{"compound": "CaPdPtAl5", "space_group": "Imm2", "method": "DFT-r2SCAN", "interband ε2 (3 eV)": 13, "interband ε2 (5 eV)": 5.9}
{"compound": "SrPuGe", "space_group": "P4/nmm", "method": "DFT-r2SCAN", "interband ε2 (0.5 eV)": 22, "interband ε2 (0.75 eV)": 20, "interband ε2 (1 eV)": 14, "interband ε2 (1.25 eV)": 11, "interband ε2 (1.5 eV)": 11, "interband ε2 (2 eV)": 9.9}
{"compound": "ScZrCS", "space_group": "P6_3mc", "method": "DFT-r2SCAN", "interband ε2 (3 eV)": 9.1, "interband ε2 (5 eV)": 8.1}
{"compound": "Co2MnIn", "space_group": "P4/mmm", "method": "DFT-r2SCAN", "interband ε2 (3 eV)": 19, "interband ε2 (5 eV)": 8.7}
{"compound": "ZrRhZn", "space_group": "P-62m", "method": "DFT-r2SCAN", "interband ε2 (0.5 eV)": 113, "interband ε2 (0.75 eV)": 48, "interband ε2 (1 eV)": 40, "interband ε2 (1.25 eV)": 25, "interband ε2 (1.5 eV)": 24, "interband ε2 (2 eV)": 17}
{"compound": "Rh6Zn5Sn", "space_group": "Cmmm", "method": "DFT-r2SCAN", "interband ε2 (3 eV)": 11, "interband ε2 (5 eV)": 4.4}
{"compound": "Cr3Co5", "space_group": "Cmmm", "method": "DFT-r2SCAN", "interband ε2 (3 eV)": 21, "interband ε2 (5 eV)": 7.0}
{"compound": "Ni7Ge4", "space_group": "P-6m2", "method": "DFT-r2SCAN", "interband ε2 (3 eV)": 9.0, "interband ε2 (5 eV)": 12}